Calculated properties

phonons alone in r2SCAN, at 300 K predicts that CaZn2 (space group Imma) has an electron MFP at 300 K from r²SCAN of 7.9 nm. phonons alone in r2SCAN, at 300 K gives LuRh (space group Pm-3m) an electron MFP at 300 K from r²SCAN of 45.5 nm. phonons alone in r2SCAN, at 300 K gives SrRuPH (space group P4/nmm) an electron MFP at 300 K from r²SCAN of 11.8 nm. phonons alone in r2SCAN, at 300 K predicts that Sr4AlGe3 (space group Pmm2) has an electron MFP at 300 K from r²SCAN of 10.6 nm. phonons alone in r2SCAN, at 300 K gives CuCdSb (space group F-43m) an electron MFP at 300 K from r²SCAN of 11.9 nm. phonons alone in r2SCAN, at 300 K predicts that Zr2AsN (space group P63/mmc) has an electron MFP at 300 K from r²SCAN of 15.1 nm. phonons alone in r2SCAN, at 300 K gives ZrTi3As2 (space group I4/mmm) an electron MFP at 300 K from r²SCAN of 6.2 nm. phonons alone in r2SCAN, at 300 K gives Y3NiGa5 (space group P-62m) an electron MFP at 300 K from r²SCAN of 9.2 nm. phonons alone in r2SCAN, at 300 K gives LiNiSb2 (space group P-3m1) an electron MFP at 300 K from r²SCAN of 12.9 nm. phonons alone in r2SCAN, at 300 K predicts that ThIr2Si2 (space group I4/mmm) has an electron MFP at 300 K from r²SCAN of 10.4 nm. phonons alone in r2SCAN, at 300 K predicts that NaAg2 (space group Fd-3m) has an electron MFP at 300 K from r²SCAN of 23.4 nm. phonons alone in r2SCAN, at 300 K predicts that Ca2Pd (space group I4/mmm) has an electron MFP at 300 K from r²SCAN of 22.7 nm.